First-principles data

PBEsol ΔSCF run on LuLaO2F2 (P2/c, monoclinic) finished: energy gap from the Ce³⁺ 5d level up to the bottom of the conduction band = 0.37 eV